Q: What does r2SCAN+D4 give for Te6S3O20 [Pm]?
A: The magnetic moment per formula unit is 0.00 μB.